tetragonal GaB4P4Sb (I-4) by PET-OMAD-S (machine-learned potential) => min. optical phonon freq. at Γ (imag. as negative) 158.8 1/cm, mean linear expansion coefficient α at 300 K 3.874 ×10⁻⁶ K⁻¹, overall Grueneisen parameter (T = 300 K) 0.739, C_p at 300 K 174.5 J/(mol K), S_298.15 156.7 J/(mol K)